Simulation summary

Formula, Symmetry, Functional, Result
ordered Mg₀.₅Hg₀.₅O, R3̄m, r2SCAN shifted to the HSE06 gap, RI at 589 nm (polarization ⊥ c) 2.15; index of refraction along c at a wavelength of 589 nm 2.57
K₃YBi₂Te₆, C2/m, r2SCAN shifted to the HSE06 gap+SOC, "n (E ∥ a, λ = 589 nm) 3.40; refractive index along the b axis at 589 nm 3.47; refractive index at 589 nm normal to the ab plane 3.38"